Simulation summary

DFT (r2SCAN) gives hexagonal LuRu3B2 in P6/mmm, #191 a cell volume of 77.31 Å³ and a number of formula units Z of 1.

DFT (r2SCAN) predicts that Mg4Pt3AuAlGa in P1 has a cell volume V (10 atoms) of 177.0 Å³.